DFT results

Crystal & Symmetry & System & Theory & Largest host-atom relaxation distance [Å] \\
\hline
CoMo$_2$Ni & I4/mmm & neutral B interstitial, 32-atom cell & r2SCAN & 0.216 \\
Ga$_{12}$TiY$_3$ & P4/mmm & neutral N interstitial, 32-atom cell & r2SCAN & 0.142 \\
AgMg$_3$Rh & Cmcm & neutral C interstitial, 30-atom cell & r2SCAN & 0.326 \\